crystal & symmetry & system & method & ⟨δ⟩ relative to the SmPd$_3$ source [mm/s] \\
\hline
Gd3 O7 Re1 & Cmcm & 155Gd Mössbauer spectrum & r²SCAN & 0.56 \\